Calculated properties

SrCu2Al2 in I4/mmm was studied in DFT-r2SCAN, where its small-sphere absorption in water over the 400–700 nm range equals 25 μm²/μm³ and its small-sphere absorption in water over the 700–1350 nm range equals 4.3 μm²/μm³.

Within DFT-r2SCAN, Co2Cu3Pd3 in Pmmn ((2,2) superlattice) is found to have an E_form of 0.02 eV atom⁻¹.

Within r2SCAN+rVV10, Tl3CaPu2S6 in C2/m is found to have an E_form of -1.50 eV atom⁻¹.

Ca2LaAgS4 in P2/m was studied in DFT-r2SCAN, where its electronic band gap at the r2SCAN level without SOC equals 1.56 eV.

Within DFT-r2SCAN, CuAg8Zn2 in C2/m is found to have an orbital-resolved DOS at E_F for Cu 3d (eV⁻¹ per Cu atom) of 0.090, an orbital-resolved DOS at E_F for Ag 4d (eV⁻¹ per Ag atom) of 0.040 and an orbital-resolved DOS at E_F for Zn 3d (eV⁻¹ per Zn atom) of 0.005.

C6H7NO3 in P21/m was studied in r2SCAN+rVV10, where its second-order elastic constant C46 equals 1.5 GPa.

A B–Se defect pair (BSi–SeSi) in c-Si was studied in DFT-HSE06 (remark: shallow levels aren't counted), where its most positive stable charge state equals 1 e and its min. stable charge state equals 0 e.

A Bi-on-Pb substitution (BiPb) (site 3 of 4) in Pb8S6SeTe in P2/m (1 out of 16) was studied in DFT-PBEsol, where its energy of substitution equals 0.79 eV.

Within DFT-r2SCAN, Sc3TeSe in P21/m is found to have a number of 4p electrons per selenium atom in filled states of 4.7 and a barycentre of the filled part of the Se 4p band referenced to the Fermi energy of -5.43 eV.

Within HSE06 with spin-orbit coupling where it matters, averaged at 300 K, TlPbF3 in Pnma (carriers: both) is found to have an average hole effective mass (HSE06) of 0.57 mₑ.

Within DFT-r2SCAN, HfV3In2C2 in P3m1 is found to have an E_form of -0.48 eV atom⁻¹.

Within DFT-r2SCAN, Cu12Ge3Si in P4/mmm is found to have an energy width ΔE of the hyperbolic window of 0.00 eV and a mean interband ε″ (800–2500 nm) of 26.

BaO in P63/mmc was studied in HISS, where its minimum optical phonon frequency ω_min at the Γ point (imaginary modes negative) equals 83.03 cm⁻¹.

Y2RhSn in P21/m was studied in DFT-r2SCAN, where its unscreened Drude plasma energy equals 2.61 eV, its minimum Drude plasma frequency over polarization directions equals 1.83 eV, its lowest bulk plasmon energy equals 13.87 eV, its Q_LSP (−ε′/ε″) at 633 nm equals 0.21, its solar absorptance of an opaque sample equals 45 % and its visible light transmission (VLT) through a 10 nm film equals 32 %.

NbPt3Al2 in P4/mmm was studied in DFT-r2SCAN, where its average QTAIM charge of Nb equals 1.08 e, its average QTAIM charge of Pt equals -1.79 e and its average QTAIM charge of Al equals 2.14 e.

Within r2SCAN+D3(BJ), SrHN in Pnma is found to have a cell volume per atom of 13.6 Å³ per atom.